First-principles data

Formula; Symmetry; Theory; Result
TiCo₂Ir; P4/mmm; r2SCAN; "spontaneous magnetization 0.64 T; degree of spin polarisation at the Fermi energy -78 %"
Ta₆MnIn; Pm-3; r2SCAN; "spontaneous magnetization 0.054 T; degree of spin polarisation at the Fermi energy 12 %"
CuNiF₅; P-1; r2SCAN; "spontaneous magnetization 0.28 T; degree of spin polarisation at the Fermi energy 100 %"
C40H28N2NiO6; P-1; r²SCAN+rVV10; spontaneous magnetization 0.032 T